At the DFT (LDA) level, K2TeSe3 in Cc shows a volume of 30.9 Å³ per atom. According to DFT (r2SCAN), spinel Cu2GeO4 in I41/amd (at 600 K) has a lattice thermal conductivity of 9.1 W/(m K), an isotopically pure lattice thermal conductivity of 9.2 W/(m K), a lattice thermal conductivity in 100 nm grains of 6.6 W/(m K), a lattice thermal diffusivity of 2.6 mm²/s, an isochoric heat capacity of 3.53 MJ/(m³ K) and a heat capacity weighted anharmonic linewidth percent of frequency of 2.4. At the r2SCAN with HSE06 band edges level, O vacancy in Bi2W2O9 in Pbcn (site 8d at 0.25 0.01 0.41, in the growth that favours it most) (remark: further charges may be stable) shows a formation energy with Fermi level at valence band top (charge +2) of -4.08 eV, a formation energy with Fermi level at valence band top (charge +1) of -1.04 eV and a formation energy with Fermi level at valence band top (charge 0) of 1.53 eV. At the r2SCAN + spin-orbit coupling level, Li3PrBi2 in P-3m1, trigonal (remark: The undoped crystal's own electrons and holes change the coefficient by 10 μV/K or more up to 10²⁰ per cm³ at 300 K, up to 10²⁰ at 600 K and up to 10²⁰ at 900 K, and the second set's often at heavier doping and lower temperature too. Those values, of which some even have their sign reversed, hang on the overlap, and on giving electrons and holes the same relaxation time. r2SCAN can close a real gap. In the DFT code and without spin-orbit coupling, HSE06 gives these bands no gap) shows a undoped Seebeck coefficient (300 K) of -13 μV/K, a undoped Seebeck coefficient (600 K) of -21 μV/K and a undoped Seebeck coefficient (900 K) of -23 μV/K. At the r2SCAN+rVV10 level, Li3Nd2SmTe6 in C2/m, monoclinic shows an electron mass (along a) of 0.36 m_e, an electron mass (along b) of 0.36 m_e and an electron mass (normal to the ab plane) of 0.44 m_e. At the DFT (r2SCAN) level, Cs2AgF4 in I4/mmm, tetragonal shows a mean spins with what they induce (Ag) of 0.99 μB. At the r2SCAN+U level, Ca2NiFeO6 in C2/m, monoclinic shows a mean Bader charge (Ca) of 1.61 e, a mean Bader charge (Ni) of 1.51 e, a mean Bader charge (Fe) of 1.98 e and a mean Bader charge (O) of -1.12 e. According to DFT (r2SCAN), CaTeO3 (calcium tellurite) in Pnma, orthorhombic has an energy above hull of 31 meV/atom, a cohesive energy of 4.68 eV/atom, a density of 4.74 g/cm³ and a formation energy with spin-orbit coupling of -2.093 eV/atom. In the lab, CaTeO3 (phase not stated) shows a formation enthalpy of -1123 kJ/mol. At the HSEsol level, K2Au2SnS4 in P-1, triclinic shows a formation energy of -0.74 eV per atom. At the r2SCAN+U level, CrWO4 in I41md shows a shear modulus of 119 GPa and a Young's modulus of 306 GPa. At the DFT (r2SCAN) level, Sc2MgPd4Zn in R-3m, rhombohedral shows a permittivity at 633 nm (ε1) of -2.6 and a permittivity at 633 nm (ε2) of 7.8. At the r2SCAN+rVV10 level, KPaAs2 in R-3m (at 300 K) shows a cubic forces at classical thermal displacements percent of harmonic of 20, a four phonon percent of heat carrying phonons scattering of 8 and a tunnelling percent of conductivity of 1. At the DFT (r2SCAN) level, Cu at infinite dilution in W3B2 in P4/mbm, tetragonal shows a heat of solution of Cu of 0.28 eV, a heat of solution of Cu at saturation of 0.28 eV, a change of volume by one atom of Cu of -4.3 Å³ and an excess of the heat at saturation over that from the element of 0.00 eV. According to DFT (r2SCAN), SrCuNb2O6F in I-4m2, tetragonal has a field gradient Vzz (Sr) of -2.45 ×10²¹ V/m², a field gradient's asymmetry (Sr) of 0.00, a quadrupole coupling size (Sr) of 18.1 MHz, a highest NQR line (Sr) of 3.01 MHz, a field gradient Vzz (Cu) of 5.65 ×10²¹ V/m² and a field gradient's asymmetry (Cu) of 0.00. According to r2SCAN+rVV10, CaSe2 in Pa-3 has a density of 3.93 g/cm³ and a cohesive energy of 4.00 eV/atom. According to DFT (r2SCAN), YZr2Zn3 in P4/mmm (remark: metallic, and in good metals electrons carry most of the heat) has a bulk over shear modulus of 2.11, a longitudinal sound speed of 4.83 km/s, a transverse sound speed of 2.60 km/s, a mean sound speed of 2.91 km/s, a Debye temperature of 321 K and a minimum lattice thermal conductivity of 0.77 W/(m K).